Simulation summary

According to r2SCAN+rVV10, C$_{8}$H$_{24}$Cl$_{4}$N$_{2}$Pb (space group Cmc2$_{1}$) has a F$_{vib}$(50 K) of 232 meV/atom, a F$_{vib}$(100 K) of 230 meV/atom, a F$_{vib}$(200 K) of 221 meV/atom, a F$_{vib}$(298 K) of 209 meV/atom, a F$_{vib}$(600 K) of 153 meV/atom and a F$_{vib}$(1000 K) of 44 meV/atom.
At the DFT-r2SCAN level, AgAsSeO$_{6}$ (space group P312) shows a F$_{vib}$(50 K) of 75 meV/atom, a F$_{vib}$(100 K) of 73 meV/atom, a F$_{vib}$(200 K) of 64 meV/atom, a F$_{vib}$(298 K) of 49 meV/atom, a F$_{vib}$(600 K) of -33 meV/atom and a F$_{vib}$(1000 K) of -195 meV/atom.